First-principles data

r2SCAN gives Ge2ON2 [Cmc21] a maximum longitudinal piezoelectric stress coefficient of 0.33 C m⁻², a max. longitudinal piezo coefficient d of 3.0 pC/N, a max. shear d coefficient of 7.5 pC/N, an abs(d_h) of 1.4 pC/N, a largest longitudinal open-circuit electric field per unit uniaxial stress of 47.3 mV m/N and a maximum thickness-mode electromechanical coupling coefficient k_t² of 0.6 %. r2SCAN+U and HSE06 predicts that Mn2ZrF8 [I-4] has a maximum longitudinal piezoelectric stress coefficient of 0.24 C m⁻², a max. longitudinal piezo coefficient d of 1.9 pC/N, a max. shear d coefficient of 14.5 pC/N, an abs(d_h) of 0.0 pC/N, a largest longitudinal open-circuit electric field per unit uniaxial stress of 17.0 mV m/N and a maximum thickness-mode electromechanical coupling coefficient k_t² of 0.4 %. r2SCAN+rVV10 and r2SCAN gives InAlSb2 [R3m] a maximum longitudinal piezoelectric stress coefficient of 0.12 C m⁻², a max. longitudinal piezo coefficient d of 1.7 pC/N, a max. shear d coefficient of 3.0 pC/N, an abs(d_h) of 0.1 pC/N, a largest longitudinal open-circuit electric field per unit uniaxial stress of 13.8 mV m/N and a maximum thickness-mode electromechanical coupling coefficient k_t² of 0.1 %. r2SCAN gives beta-LaSc3(BO3)4 [R32] a maximum longitudinal piezoelectric stress coefficient of 0.97 C m⁻², a max. longitudinal piezo coefficient d of 15.5 pC/N, a max. shear d coefficient of 39.3 pC/N, an abs(d_h) of 0.0 pC/N, a largest longitudinal open-circuit electric field per unit uniaxial stress of 94.4 mV m/N and a maximum thickness-mode electromechanical coupling coefficient k_t² of 2.6 %. r2SCAN+rVV10 and r2SCAN gives Cu2In2Te3S [C2] a maximum longitudinal piezoelectric stress coefficient of 0.13 C m⁻², a max. longitudinal piezo coefficient d of 1.6 pC/N, a max. shear d coefficient of 3.2 pC/N, an abs(d_h) of 1.2 pC/N, a largest longitudinal open-circuit electric field per unit uniaxial stress of 12.8 mV m/N and a maximum thickness-mode electromechanical coupling coefficient k_t² of 0.1 %.